1. LiTa2S4 [P-3m1]: PBEsol 300 K nanowire resistivity for a square cross section 8 nm on a side 61.0 μΩ·cm